DFT results

HgS2 (mercury sulfide) [P-421m, no. 113] | r²SCAN+rVV10 | total magnetic moment per formula unit 0.00 μB
FeNi3 intermetallic [I4/mmm, no. 139] | DFT (r2SCAN) | net magnetic moment per formula unit 5.09 μB
stillwellite-type LBGO [P31, no. 144] | DFT (r2SCAN) | total magnetic moment per formula unit 0.00 μB
CoNiCu intermetallic [Imm2, no. 44] | DFT (PBE) (remark: another spin order may be lower) | net magnetic moment per formula unit 2.28 μB
Nb2WMoO11 (niobium tungsten molybdenum oxide) [P21/m, no. 11] | r²SCAN+rVV10 | total magnetic moment 0.00 μB/formula unit
TiV2O4 [Cmmm] | hybrid DFT (HSE06) | magnetic moment 0.00 μB per formula unit
Mn3Co3In2N2 (manganese cobalt indium nitride) [Pmmm, no. 47] | DFT (PBE) (remark: another spin order may be lower) | total magnetic moment per formula unit 6.66 μB
Ni8Fe3S12 (nickel iron sulfide) [P-31m, no. 162] | DFT (r2SCAN) | net moment 5.99 μB per formula unit